DFT results

We ran r2SCAN on the orthorhombic Sc3Se (001) surface [Cmcm] (12.7-Å-thick slab) and found that its surface energy is 1.5 J/m2.